Hf3SSe3Te2 (P3m1), neutral Te monovacancy (site 1 of 2), 36 atoms/cell by r2SCAN+D3(BJ) -> electronic DOS in a window of about ±0.4 eV centered on the Fermi energy 0.257 states/eV per atom
Y6C2O2N (C2/m) by r2SCAN meta-GGA (remark: metallic, and in good metals electrons carry most of the heat) -> B/G 1.43, longitudinal sound velocity 6.56 km/s, speed of sound (transverse waves) 3.95 km/s, average elastic wave velocity v_m 4.37 km/s, Θ_D 508 K, minimum lattice thermal conductivity 1.2 W/m·K
Zn3AsTe2 (P6_3mc) by r2SCAN+rVV10 -> mass density 5.65 g/cm³, energy above the convex hull of competing phases 118 meV atom⁻¹, cohesive energy per atom 2.49 eV per atom, D(E_F) 0.37 per eV per atom
Zr3Zn3N (Fd-3m) by r2SCAN meta-GGA -> intermediate-to-maximum principal plasma frequency ratio 1, fraction of incident solar radiation absorbed by a flat surface 46 %, daylight transmittance at a film thickness of 200 nm 0.00 %, quasi-static Q_LSPR (−ε_1/ε_2) at 555 nm 0.00, reflectance at 555 nm 49 %, reflectance difference between polarizations at 555 nm 0 points
Cs2TlCrI6 (Fm-3m) by r2SCAN+U+rVV10 -> n-type DOS effective mass 11 m_e, effective density of states in the conduction band at 300 K 9.6e+20 cm^-3, splitting between the lowest CB and the next like-spin CB 0.00 eV, hole effective mass 1.3 m_e, m*_DOS,h 4.6 m_e, valence band effective density of states N_v at 300 K 2.5e+20 cm^-3
SrRu2Ga2C (P4/mmm) by r2SCAN meta-GGA -> shear modulus 96.3 GPa, elastic modulus (E) 234 GPa, Poisson's ratio (μ) 0.22, mass density 7.56 g/cm³, bulk modulus under hydrostatic loading 130 GPa, universal anisotropy index (5G_V/G_R + K_V/K_R − 6) 0.40
beta-silicon nitride, H interstitial defect by HSE06 hybrid DFT -> (+/-) transition level above the valence band 3.35 eV, (+/-) transition level below the conduction band 2.42 eV
Au4In3Ge (Pmm2) by r2SCAN meta-GGA -> 5d-projected electron count per Au site in the occupied bands 9.6, normalized first moment of the occupied Au 5d projected density of states about E_F -4.99 eV, 5s-projected electron count per In site in the occupied bands 1.4, normalized first moment of the occupied In 5s projected density of states about E_F -5.33 eV, 5p-projected electron count per In site in the occupied bands 2.0, normalized first moment of the occupied In 5p projected density of states about E_F -4.01 eV
baddeleyite titania by r2SCAN meta-GGA -> phonon free energy F_ph(50 K) 77 meV atom⁻¹, phonon free energy F_ph(100 K) 77 meV atom⁻¹, phonon free energy F_ph(200 K) 72 meV atom⁻¹, phonon free energy F_ph(298 K) 60 meV atom⁻¹, phonon free energy F_ph(600 K) -9 meV atom⁻¹, phonon free energy F_ph(1000 K) -155 meV atom⁻¹
Sr2NiSbO6 (I4/m) by r2SCAN+U -> saturation magnetisation μ_0M_s 0.096 T
NiSi3P4 (I-42m), holes by r2SCAN with spin–orbit coupling (remark: The undoped crystal's own electrons and holes change the coefficient by 10 μV/K or more up to 10¹⁹ per cm³ at 600 K and up to 10²⁰ at 900 K, and the second set's often at heavier doping and lower temperature too. Those values hang on the gap, and on giving electrons and holes the same relaxation time. r2SCAN usually makes a gap too narrow. HSE06 gives these bands a gap of 0.90 eV) -> largest ratio of power factor to scattering time at 300 K with a thermopower of at least 100 μV/K in magnitude 18 ×10¹⁰ W/(m K² s)
CaAl4Si2O11 (Cc) by r2SCAN shifted to the HSE06 gap -> direct absorption edge (α = 1 μm⁻¹) 7.71 eV, calculated absorption onset energy minus bandgap 0.35 eV, direct absorption edge (α = 10 μm⁻¹) 8.00 eV, coefficient of direct absorption for 589 nm light 0.00 per μm, maximum theoretical PV efficiency for a 0.5-micrometer-thick absorber (direct absorption only) 0.0 %
Pt2InTe3 (P-3m1) by r2SCAN+rVV10 -> incompressibility 56 GPa
NiV2S4 (C2/m) by r2SCAN meta-GGA -> V–S nearest-neighbor distance 2.34 Å, Ni–S nearest-neighbor distance 2.38 Å
KLiScCl5 (C2/c) by r2SCAN+rVV10 shifted to the HSE06 gap -> refractive index at 6° from [001] at a wavelength of 589 nm 1.71, refractive index at 589 nm for light polarized along b 1.73, refractive index at 589 nm for light polarized almost perpendicular to the bc plane 1.73
Be2Zn2STe3 (R3m) by GAM -> θ_D from elastic constants 286.5 K